Calculated properties

HoMgAu intermetallic (P-62m, hexagonal), element: Mg by r²SCAN → average Mg 2p3/2 screening shift 0.11 eV